formula	theory	remark	result
CdSe/Hg0.0625Zn0.9375Te, coherently strained to (001)-oriented Hg0.0625Zn0.9375Te	HSE06 + SOC	-	CBO (Hg0.0625Zn0.9375Te relative to CdSe) 1.186 eV; VBO (CdSe relative to Hg0.0625Zn0.9375Te) -0.803 eV; calculated energy gap of CdSe 1.387 eV; calculated energy gap of Hg0.0625Zn0.9375Te 1.771 eV
Hg0.6875Cd0.3125Te/Hg0.375Cd0.625Te, coherently strained to (001)-oriented CdTe	HSE06 + SOC	-	CBO (Hg0.375Cd0.625Te relative to Hg0.6875Cd0.3125Te) 0.355 eV; VBO (Hg0.6875Cd0.3125Te relative to Hg0.375Cd0.625Te) 0.143 eV; calculated energy gap of Hg0.6875Cd0.3125Te 0.105 eV; calculated energy gap of Hg0.375Cd0.625Te 0.603 eV
In0.125Al0.875As/Al0.4375Ga0.5625As, coherently strained to (001)-oriented GaAs	HSE06 + SOC	-	CBO (Al0.4375Ga0.5625As relative to In0.125Al0.875As) 0.232 eV; VBO (In0.125Al0.875As relative to Al0.4375Ga0.5625As) -0.185 eV; calculated energy gap of In0.125Al0.875As 1.869 eV; calculated energy gap of Al0.4375Ga0.5625As 1.916 eV
NaSbO3/PbTiO3, coherently strained to (001)-oriented LSAT	a dielectric-dependent hybrid + SOC	this method failed a lab check: barrier for electrons	CBO (PbTiO3 relative to NaSbO3) 0.871 eV
Al0.125Ga0.875As/In0.25Al0.75P, coherently strained to (001)-oriented GaAs	HSE06 + SOC	-	CBO (In0.25Al0.75P relative to Al0.125Ga0.875As) -0.151 eV; VBO (Al0.125Ga0.875As relative to In0.25Al0.75P) 0.761 eV; calculated energy gap of Al0.125Ga0.875As 1.439 eV; calculated energy gap of In0.25Al0.75P 2.049 eV
Si0.75Ge0.25/Si0.59375Ge0.40625 on Si0.90625Sn0.09375(001)	HSE06 + SOC	-	CBO (Si0.59375Ge0.40625 relative to Si0.75Ge0.25) 0.147 eV; VBO (Si0.75Ge0.25 relative to Si0.59375Ge0.40625) -0.088 eV; calculated energy gap of Si0.75Ge0.25 0.887 eV; calculated energy gap of Si0.59375Ge0.40625 0.945 eV
Si0.96875Ge0.03125/Si0.59375Ge0.40625 on Si0.96875Ge0.03125(001)	HSE06 + SOC	-	CBO (Si0.59375Ge0.40625 relative to Si0.96875Ge0.03125) 0.137 eV; VBO (Si0.96875Ge0.03125 relative to Si0.59375Ge0.40625) -0.395 eV; calculated energy gap of Si0.96875Ge0.03125 1.105 eV; calculated energy gap of Si0.59375Ge0.40625 0.847 eV
PbTiO3/AgTaO3, coherently strained to (001)-oriented AgTaO3	a dielectric-dependent hybrid + SOC	this method failed a lab check: barrier for electrons	CBO (AgTaO3 relative to PbTiO3) 0.318 eV
Hg0.5Zn0.5S/GaAs, coherently strained to (110)-oriented GaAs	HSE06 + SOC	this method failed a lab check: barrier for electrons	CBO (GaAs relative to Hg0.5Zn0.5S) 0.756 eV
Si0.71875Ge0.28125/Si0.90625Sn0.09375, coherently strained to (001)-oriented Si	HSE06 + SOC	-	CBO (Si0.90625Sn0.09375 relative to Si0.71875Ge0.28125) -0.120 eV; calculated energy gap of Si0.71875Ge0.28125 0.915 eV; calculated energy gap of Si0.90625Sn0.09375 0.693 eV
In0.125Ga0.875N/Al0.25Ga0.75N, coherently strained to (0001)-oriented GaN	HSE06 + SOC	-	CBO (Al0.25Ga0.75N relative to In0.125Ga0.875N) 0.628 eV; calculated energy gap of In0.125Ga0.875N 2.746 eV; calculated energy gap of Al0.25Ga0.75N 3.683 eV
Al0.1875Ga0.8125As0.0625Sb0.9375/In0.8125Al0.1875As0.75Sb0.25 on In0.9375Ga0.0625As(001)	HSE06 + SOC	-	CBO (In0.8125Al0.1875As0.75Sb0.25 relative to Al0.1875Ga0.8125As0.0625Sb0.9375) -0.713 eV; VBO (Al0.1875Ga0.8125As0.0625Sb0.9375 relative to In0.8125Al0.1875As0.75Sb0.25) 0.358 eV; calculated energy gap of Al0.1875Ga0.8125As0.0625Sb0.9375 0.796 eV; calculated energy gap of In0.8125Al0.1875As0.75Sb0.25 0.441 eV